First-principles data

crystal & space group & system & functional & remark & result \\
\hline
orthorhombic B₃BeMo₄ & Pmm2, No. 25 & - & r2SCAN & - & states at the Fermi level per eV per atom of its element (Mo 4d) 0.69; states at the Fermi level per eV per atom of its element (B 2p) 0.093 \\
monoclinic Ga₂NiO₆Te & C2/c, No. 15 & - & r²SCAN+U & - & quadrupole coupling size (Ga) 18.5 MHz; highest NQR line (Ga) 10.0 MHz; field gradient Vzz (Te) -32.7 ×10²¹ V/m²; field gradient's asymmetry (Te) 0.60 \\
amorphous 78.8TiO₂-21.2Al₂O₃ (mol%) & - & - & r²SCAN+rVV10 & a learned potential made the glass & mean Born charge (Al) 3.24 e; mean Born charge (O) -2.36 e; mean Born charge (Ti) 4.90 e \\
tetragonal Al₄Pd₅Ti & P4/mmm, No. 123 & - & r2SCAN & - & electrons per atom (filled shells, Ti 3d) 2.7; band centre from the Fermi level (filled shells, Ti 3d) -1.69 eV; electrons per atom (filled shells, Pd 4d) 9.3; band centre from the Fermi level (filled shells, Pd 4d) -4.10 eV; electrons per atom (filled shells, Al 3p) 2.2; band centre from the Fermi level (filled shells, Al 3p) -4.32 eV \\
cubic CsF₆RuTl & F-43m, No. 216 & - & r2SCAN & - & spin polarisation near the Fermi level -100 %; largest spin moment on one atom 1.552 μB \\
orthorhombic RhScZr & Cmcm, No. 63 & - & r2SCAN & - & mean Bader charge (Sc) 1.50 e; mean Bader charge (Zr) 0.45 e; mean Bader charge (Rh) -1.95 e \\
bixbyite O₃Y₂ & - & manganese interstitial (Mnᵢ), in the growth that favours it most & r²SCAN with HSE06 band edges & - & formation energy with Fermi level at valence band top (charge +5) -6.56 eV; formation energy with Fermi level at valence band top (charge +3) -5.80 eV; formation energy with Fermi level at valence band top (charge +2) -4.03 eV; formation energy with Fermi level at valence band top (charge 0) 5.07 eV \\
tetragonal InSiZr₄ & P4/mcc, No. 124 & - & r2SCAN & - & formation energy -0.5 eV per atom \\
tetragonal BrOPr & P4/nmm, No. 129 & nitrogen at the oxygen position (N(O)) & r²SCAN+rVV10 with HSE06 band edges & - & emission width at 300 K (electron capture at charge 0) 0.53 eV \\
orthorhombic S₅Th₂ & Pbcn, No. 60 & arsenic at the sulfur position (As(S)), site 8d at 0.1 0.4 0.15 & r²SCAN with HSE06 band edges & further charges may be stable & transition level above valence band (+3/0) 0.47 eV; transition level below conduction band (+3/0) 2.27 eV; transition level above valence band (0/-1) 0.61 eV; transition level below conduction band (0/-1) 2.12 eV \\
CsZr6CI14 & Cmce & - & r²SCAN+rVV10 shifted to the HSE06 gap & - & refractive index at long wavelengths 2.88; electronic permittivity 8.29; refractive index at 589 nm 2.56 \\
3R-MoSe2 & R3m & - & r²SCAN+D3(BJ) & - & lowest optical phonon at the zone centre (negative if imaginary) 170.8 cm⁻¹ \\